DFT results

At the r²SCAN+U level, Ba8Mn8O23 (Amm2) shows a magnetic moment per atom of 0.00 Bohr magnetons per atom.

According to SOGGA, V2Co4PtGeSi4 (I4mm) (at 7.5 GPa) has a magnetic moment per atom of 0.18 Bohr magnetons per atom.

At the r²SCAN level, hexagonal iron germanide shows a magnetic moment per atom of 1.14 Bohr magnetons per atom. Experimentally, FeGe (B20, P213) has a saturation moment per atom of 0.5 μB (bulk, field-saturated helimagnet).

According to r²SCAN, NiPdPt2 (R-3m) has a magnetic moment per atom of 0.48 Bohr magnetons per atom.

According to GGA-PBEsol, TiCo (Pm-3m) (-1% biaxial strain in the (110) plane) has a magnetic moment per atom of 0.35 Bohr magnetons per atom.

At the r²SCAN level, CuMnN (P4/mmm) shows a magnetic moment per atom of 0.00 Bohr magnetons per atom.

At the r²SCAN level, Ta5Ru6Cu (Immm) shows a magnetic moment per atom of 0.00 Bohr magnetons per atom.

At the r²SCAN level, Nb4Mn3Ge (I4/mmm) shows a magnetic moment per atom of 0.00 Bohr magnetons per atom.

According to r²SCAN+SOC, manganese diselenide (P6_3/mmc) (remark: not the ground state) has a magnetic moment per atom of 1.00 Bohr magnetons per atom. Experimentally, MnSe2 (P-3m1) has a saturation moment per atom of 1.3 μB (monolayer, film, approximate, MBE-grown on GaSe-seeded GaAs).

According to r²SCAN, Y4Co3Zn (Pmm2) (-1% equibiaxial strain in (010)) (remark: doubtful: it relaxed to a cell whose proportions differ from the given one's by over 8%) has a magnetic moment per atom of 0.22 Bohr magnetons per atom.

According to r²SCAN, Sc2Co5GaSi2 (P4/mbm) has a magnetic moment per atom of 0.00 Bohr magnetons per atom.

According to r²SCAN, Rb2KZrTeBrF4 (I4mm) has a magnetic moment per atom of 0.00 Bohr magnetons per atom.